DFT results

Within r²SCAN, RhCu4 (I4/m) is found to have a volume of the conventional unit cell (10 atoms) of 120.1 Å³.

alpha-GeSe (Pnma) was studied in rVV10, where its volume of the unit cell (Z = 4) equals 199.7 Å³.

Within SCAN, trigonal F6KTiTl (P3m1) is found to have a unit cell volume of 136.1 Å³ and a number of atoms in the cell of 9.

inverse spinel cadmium stannate (Imma) was studied in PBEsol, where its cell volume (Z = 4) equals 390.5 Å³.

Within HISS+SOC, Lu2AsBi (R-3m) is found to have a cell volume V (hexagonal axes, 12 atoms) of 313.2 Å³ and a volume per atom of 26.10 Å³.

Within optB88-vdW, hexagonal HI2La (P6_3/mmc) is found to have a unit cell volume of 240.8 Å³ and a number of atoms in the cell of 8.

Within r²SCAN, trigonal As6Cu6Hf2Ta (P-31m) is found to have a unit cell volume (15 atoms) of 249.9 Å³.

NaPb2LaSnSe5 (Cm) was studied in r²SCAN, where its unit cell volume (20 atoms) equals 580.2 Å³.

Within HSE06, orthorhombic Ag2GeS3 (Cmc2_1) is found to have a conventional cell volume (24 atoms) of 542.8 Å³.

Within r²SCAN, TiFe (Pm-3m) is found to have a unit cell volume of 25.36 Å³, a number of formula units Z of 1 and a volume per atom of 12.68 Å³.

orthorhombic CdHg3S4 (Fmm2) was studied in r²SCAN, where its unit cell volume equals 831.5 Å³ and its number of formula units Z equals 4.

tetragonal Ir5Mn2RuV4 (I4/mmm) was studied in PBEsol, where its cell volume equals 324.4 Å³, its number of atoms in the cell equals 24 and its volume per atom equals 13.51 Å³.

Within r²SCAN, PdRh3Ni4As2P2 (Pmm2) is found to have a unit-cell volume of 152.2 Å³ and a number of formula units Z of 1.

Within r²SCAN, orthorhombic strontium indium sulfide (SrIn2S4) (Cccm) is found to have a volume of the conventional unit cell (28 atoms) of 735.3 Å³.

Within PET-OMat-S (machine-learned potential), HfNb2CN2 (I4mm) is found to have a cell volume (Z = 2) of 137.8 Å³ and a volume per atom of 11.49 Å³.

tetragonal Ag4EuMg2 (I4/mmm) was studied in SevenNet-0 (machine-learned potential), where its unit-cell volume equals 302.4 Å³ and its number of atoms in the cell equals 14.

cubic InSbSn (F-43m) was studied in HSE06, where its unit cell volume (Z = 4) equals 388.2 Å³.

tetragonal cadmium diarsenide (CdAs2) (I4_122) was studied in PBEsol, where its volume of the conventional unit cell (12 atoms) equals 296.0 Å³.

orthorhombic AsP3Ra2Zn4 (Amm2) was studied in PBEsol, where its conventional cell volume equals 433.9 Å³ and its number of formula units Z equals 2.

Within r²SCAN, tetragonal As2BaCu2 (I4/mmm) is found to have a cell volume V of 207.8 Å³ and a number of formula units Z of 2.

monoclinic S8SnTiZr2 (P2/m) was studied in PBE+D3(BJ), where its unit cell volume equals 253.1 Å³ and its number of formula units Z equals 1.

trigonal BaPd2Sb2Zr (P-3m1) was studied in MS-PBEl, where its volume of the unit cell (6 atoms) equals 148.8 Å³.

monoclinic C4LaSr (C2/m) was studied in r²SCAN, where its conventional cell volume (Z = 2) equals 214.4 Å³.

Within r2SCAN+U+rVV10, triclinic copper metavanadate (CuV2O6) (P-1) is found to have a unit cell volume of 239.6 Å³ and a number of formula units Z of 2.